r²SCAN gives the (010) face of In2Al (Fddd, no. 70) (film thickness 4.8 Å) a work function of 4.3 eV.
r²SCAN predicts that the (110) face of PdCrTeO6 (P4_2nm, no. 102) (top layer 2 O, then O) has a work function of 6.5 eV.
r²SCAN predicts that the (100) surface of Ni3Pt (P4/mmm) (ending in half a plane of Ni over NiPt) has a work function of 4.5 eV.
r²SCAN predicts that the (111) face of Ho3S4 (Cmmm, no. 65) has a work function of 3.4 eV.